Within HSE06, NpBaK₂Te₄ (P2/m) is found to have a calculated least direct gap of 1.31 eV. Within HSE06 + SOC, Bi₂GeTe₄ (R3̄m) is found to have a undoped Seebeck coefficient with scattering by density of states (300 K) of -102 μV/K, a undoped Seebeck coefficient with scattering by density of states (600 K) of -57 μV/K and a undoped Seebeck coefficient with scattering by density of states (900 K) of -41 μV/K. Within r²SCAN + SOC, Ir₇CoFe₄ (P3̄m1) is found to have an orbital moments (spins along c, Co) of 0.104 μB. LaSrGe₃ (Cmcm) was studied in r2SCAN, where its unscreened plasma energy of free electrons equals 3.02 eV, its least unscreened plasma energy over polarisations equals 2.18 eV, its lowest plasmon equals 13.14 eV, its plasmonic quality −ε1/ε2 at 633 nm equals 0.21, its sunlight absorbed by an opaque piece equals 47 % and its daylight through a 10 nm film equals 38 %. Within r2SCAN, Pt₂Pd₃ (I4/mmm) is found to have a reflectance (450 nm) of 68 %, a reflectance (550 nm) of 73 %, a reflectance (633 nm) of 77 % and a reflectance (650 nm) of 77 %. Within r2SCAN, Ga₄Au₃MgBa₂ (P4̄m2) is found to have a volume of 23 Å³/atom. Within r²SCAN shifted to the HSE06 gap + SOC, Al₂Sr₂TlF₁₁ (I4/mmm) is found to have an onset of direct absorption at 1 per μm of 6.87 eV, a calculated onset above band gap of 0.06 eV, an onset of direct absorption at 10 per μm of 6.87 eV, a direct absorption at 589 nm of 0.00 per μm and an efficiency of an ideal solar cell 0.5 μm thick by direct absorption of 0.0 %. NbNi2Si2 (I4/mmm) was studied in PBEsol, where its bulk modulus equals 209 GPa.